DFT results

Hg4I (space group P6/mmm, no. 191) / r2SCAN+rVV10 / magnetic moment: 0.00 μB/atom
CoBeB (space group P-62m) / r2SCAN / magnetic moment: 0.00 μB/atom
BeCuLi (space group Imma, no. 74) / PBE / magnetic moment: 0.00 μB/atom
NaP4Sc4 (space group P4/nmm, no. 129) / r2SCAN / magnetic moment: 0.00 μB/atom
NiO6WZr (space group P312, no. 149) / r2SCAN+U / magnetic moment: 0.00 μB/atom
La2Zn17 (space group R-3m) / r2SCAN / magnetic moment: 0.00 μB/atom
Cl3LiMn (space group P-1, no. 2) / r2SCAN / magnetic moment: 0.50 μB/atom
MoP (molybdenum phosphide) (space group P-6m2, no. 187) / r2SCAN / magnetic moment: 0.00 μB/atom
tetragonal scheelite bismuth vanadate / r2SCAN+U+rVV10 / magnetic moment: 0.00 μB/atom
CPTa2 (space group P63/mmc, no. 194) / r2SCAN / magnetic moment: 0.00 μB/atom
CuSi3Th2 (space group P-6m2, no. 187) / PBEsol / magnetic moment: 0.00 μB/atom
IrLi4PdPt2 (space group P-6m2, no. 187) / r2SCAN+rVV10 / magnetic moment: 0.00 μB/atom
AlCu2RuSi (space group P4/mmm, no. 123) / r2SCAN / magnetic moment: 0.00 μB/atom
BiInO3 (space group R3c) / r2SCAN+U / magnetic moment: 0.00 μB/atom
EuPtCd2Ge (space group I4mm) / r2SCAN / magnetic moment: 0.00 μB/atom
TbOBr (space group P4/nmm) / r2SCAN+rVV10 (remark: 4f moments left out) / magnetic moment: 0.00 μB/atom